Simulation summary

Crystal	Symmetry	Case	Functional	Remark	Lowest charge at which the defect is stable [e]
Si2N2O	Cmc2_1, orthorhombic	P at the Si position (P_Si)	HSE06 hybrid DFT	some electrons of P_Si(-3) may be the host's own; shallow levels aren't counted	-3
β-Si3N4	P63/m	C on Si's site next to P on Si's site	HSE06 hybrid DFT	C_Si–P_Si(-5) can rearrange into a lower defect; C_Si–P_Si(-5) has rearranged away from the named sites; the host may rearrange around C_Si–P_Si(-5); C_Si–P_Si(-5) may not be converged; some electrons of C_Si–P_Si(-5) may be the host's own; shallow levels aren't counted	-5
zincblende CdTe	-	Cl–P complex (Cl_Te–P_Te)	HSE06 hybrid DFT	shallow levels aren't counted	0